Computed values

Calculations on LiBeAs (P63/mmc) with revTPSS yield a conventional cell volume (6 atoms) of 77.83 Å³.

With r²SCAN+rVV10, we obtain for K7Pt4(CN)16·6H2O (P-1) a conventional cell volume of 869.9 Å³, a number of formula units Z of 1 and a volume per atom of 14.26 Å³.